First-principles data

HgRhPuO6 (space group P-31c); r²SCAN; total magnetic moment per atom 0.0 μB/atom
Cr1 Cu1 Pb1 S3 (space group Pnma); r²SCAN+rVV10 (remark: the magnetic order is undecided); total magnetic moment per atom 0.5 μB/atom
NiO (space group R-3m), -0.75% uniaxial strain along [1-100]; PBEsol+U; total magnetic moment per atom 0.0 μB/atom
Au1 Cu4 O4 P1 (space group P4/nmm); r²SCAN+rVV10; total magnetic moment per atom 0.0 μB/atom
As2 Ga2 O7 Sr1 (space group Pnma); r²SCAN; total magnetic moment per atom 0.0 μB/atom
cubic perovskite CsMgF3; r²SCAN; total magnetic moment per atom 0.0 μB/atom
Al1 N1; HSE06+D3; total magnetic moment per atom 0.0 μB/atom
Br1 Cs2 F5 K1 Mo1 (space group I4mm), biaxially strained by -1.5% in the (001) plane; GGA-PBEsol; total magnetic moment per atom 0.3 μB/atom
Ta4VMo (space group P4/mmm); r²SCAN; total magnetic moment per atom 0.0 μB/atom
BaC2S2O6F6 (space group C2/c); r²SCAN+rVV10; total magnetic moment per atom 0.0 μB/atom
CrMnFe2 (space group P4mm); r²SCAN; total magnetic moment per atom 1.4 μB/atom
Ir2 Mn1 Mo1 (space group P4/mmm); r²SCAN; total magnetic moment per atom 0.4 μB/atom
RbNaTe5 (space group Cm); r²SCAN; total magnetic moment per atom 0.0 μB/atom
Cr4 P3 Sb2 (space group C2/m); r²SCAN+rVV10 (remark: the magnetic order is undecided); total magnetic moment per atom 0.6 μB/atom
Cs2 Cu2 O19 Si8 (space group P21/m); r²SCAN; total magnetic moment per atom 0.0 μB/atom
Na2Ti2Sb2O (space group I4/mmm); r²SCAN; total magnetic moment per atom 0.0 μB/atom
N3 O2 Zr8 (space group C2/m); r²SCAN; total magnetic moment per atom 0.0 μB/atom
Co1 Li3 Mn1 Ni1 O6 (space group C2); revPBE+D3 (remark: in its own antiferromagnetic order); total magnetic moment per atom 0.0 μB/atom
Mo4 N5 Y1 (space group Pca21); r²SCAN; total magnetic moment per atom 0.0 μB/atom
S4 Ti1 Tl4 (space group P-43m); r²SCAN+rVV10; total magnetic moment per atom 0.0 μB/atom
FeAlGe (space group I4mm); r²SCAN+SOC; total magnetic moment per atom 0.3 μB/atom
Al1 B1 Ta1 (space group Cmcm); r²SCAN; total magnetic moment per atom 0.0 μB/atom
Cs2MgGe (space group Cmcm); r²SCAN; total magnetic moment per atom 0.0 μB/atom
C2 In3 La9 (space group P-3m1); r²SCAN; total magnetic moment per atom 0.1 μB/atom